Computed values

| Formula | Symmetry | Functional | Remark | Result |
|---|---|---|---|---|
| CoYB | P4/nmm, #129 | GGA-PBE | - | unit cell volume (6 atoms) 94.92 Å³ |
| Rh3ScY2 | P4/mmm, #123 | r²SCAN | - | unit cell volume 112.6 Å³; number of atoms in the cell 6 |
| Ir2MoZrSi2 | Pmc21, #26 | MACE-MPA-0 (machine-learned potential) | - | unit cell volume 181.5 Å³; number of formula units Z 2 |
| ZrGeSi4N8 | Pm | PET-MAD-S 1.6 (machine-learned potential) | - | unit cell volume (14 atoms) 165.0 Å³ |
| RuTi2Zr | F-43m, #216 | r²SCAN | - | unit cell volume 275.0 Å³; number of atoms in the cell 16; volume per atom 17.19 Å³ |
| Ru2MoTi3 | P4/mmm, #123 | GGA-PBEsol | - | unit cell volume 87.13 Å³; number of formula units Z 1 |
| MnBaF4 | Cmc21, #36 | r²SCAN+U | - | unit cell volume (24 atoms) 382.6 Å³ |
| AgSc2AsSe2 | I-4m2 | PBE0 | - | unit cell volume 335.6 Å³; number of atoms in the cell 12; volume per atom 27.97 Å³ |
| Cu2Ti3P4 | P-3m1, #164 | r²SCAN | - | unit cell volume (9 atoms) 135.2 Å³ |
| TaRu | P4/nmm | SOGGA11 | - | unit cell volume 65.48 Å³; number of formula units Z 2 |
| Mo2Nb2CN2 | Imm2, #44 | HSE | - | unit cell volume 158.7 Å³; number of atoms in the cell 14 |
| Cu3POSe3 | Cm, #8 | HSE | - | unit cell volume 309.6 Å³; number of atoms in the cell 16; volume per atom 19.35 Å³ |
| GdPt2 | Fd-3m | PET-OMat-S (machine-learned potential) | - | unit cell volume 461.1 Å³; number of atoms in the cell 24 |
| CrTi4 | I4/m, #87 | HSE | - | unit cell volume (Z = 2) 160.8 Å³ |
| ZnPd2Li | Fm-3m, #225 | GGA-PBEsol | - | unit cell volume 210.4 Å³; number of atoms in the cell 16 |
| UCdO4 | Cmmm | LDA+SOC | - | unit cell volume 163.6 Å³; number of atoms in the cell 12 |
| PmPb3NaO5 | Pmna, #53 | r²SCAN | - | unit cell volume (80 atoms) 1473 Å³; volume per atom 18.41 Å³ |
| LiCo2Ge | Fm-3m | PET-OMat-S (machine-learned potential) | - | unit cell volume 176.3 Å³; number of formula units Z 4 |
| MoAlNb | P3m1, #156 | revPBE | - | unit cell volume (3 atoms) 50.11 Å³; volume per atom 16.70 Å³ |
| TlFrTe2 | I4/mcm, #140 | r²SCAN+rVV10 | - | unit cell volume 656.5 Å³; number of formula units Z 4 |
| CdAg3KC6N6 | P312, #149 | r²SCAN | doubtful: it relaxed to a cell whose proportions differ from the given one's by over 8% | unit cell volume 336.0 Å³; number of formula units Z 1; volume per atom 19.76 Å³ |
| AlGaP2 | P3m1, #156 | LDA | - | unit cell volume (4 atoms) 80.31 Å³ |
| rutile HfO2 | - | SevenNet-0 (machine-learned potential) | - | unit cell volume 76.31 Å³; number of atoms in the cell 6 |
| In4Sr3Ba2 | P-3m1, #164 | r²SCAN | - | unit cell volume (Z = 1) 343.6 Å³; volume per atom 38.18 Å³ |
| Cr2Ba2N5 | C2/c, #15 | r²SCAN | - | unit cell volume 573.8 Å³; number of formula units Z 4 |
| MoNbSrKO6 | Fddd, #70 | r²SCAN | - | unit cell volume (160 atoms) 2029 Å³; volume per atom 12.68 Å³ |
| NbP4 | P4/mmm, #123 | r²SCAN | - | unit cell volume 83.17 Å³; number of formula units Z 1; volume per atom 16.63 Å³ |
| Pd4AsSe7 | P21, #4 | r²SCAN | - | unit cell volume (Z = 2) 502.3 Å³ |
| ZnCu2SiSe4 | Pmn21, #31 | HSE06+D3 | - | unit cell volume 328.5 Å³; number of atoms in the cell 16 |
| NiLi2P2 | P4/mbm, #127 | r²SCAN | - | unit cell volume 134.0 Å³; number of formula units Z 2; volume per atom 13.40 Å³ |
| Na2SiO3 | Cmc21 | r²SCANh | - | unit cell volume (24 atoms) 303.6 Å³ |
| Pb2Co2ScCa | P-3m1, #164 | r²SCAN+rVV10 | - | unit cell volume (6 atoms) 123.7 Å³ |